Calculated properties

crystal & symmetry & system & functional & remark & enthalpy of formation [eV atom⁻¹] \\
\hline
Hf3TiPt4 & Pm & - & r²SCAN & - & -1.14 \\
spinel ZnCr$_2$S$_4$ & #227 & - & r²SCAN+rVV10 & - & -1.08 \\
Ba4AuI2Br & P2/m & - & r²SCAN+rVV10 & - & -1.47 \\
ErGeS & #129 & - & PBEsol & - & -1.36 \\
ZrCu$_2$Ga$_2$ & #139 & - & r²SCAN & - & -0.36 \\
RbNI & #14 & - & r²SCAN+rVV10 & - & -1.11 \\
Y2Rh6B & Fm-3m & - & r²SCAN & - & -0.75 \\
CrMnRh$_4$Al$_2$ & #123 & - & SevenNet-l3i5 (machine-learned potential) & - & -0.67 \\
Ag0.312Cu2.688PS4 & Pmn21 & random alloy & r²SCAN & - & -0.35 \\
YNiP2 & I-4m2 & - & r²SCAN & - & -1.15 \\
MoNi$_2$Pt$_9$ & #123 & - & r²SCAN & - & -0.16 \\
Ta$_8$InTe & #129 & - & r²SCAN+rVV10 & - & -0.07 \\
SrIn & Pmma & - & r²SCAN & - & -0.54 \\
ZrTaRu & #107 & - & OFR2 & doubtful: it includes the strain energy of another functional's geometry & -0.37 \\
YCo4Si2 & P42/mnm & - & r²SCAN & - & -0.42 \\
Co$_{2}$NaSe$_{2}$ & No. 139 & - & PBEsol & - & -0.42 \\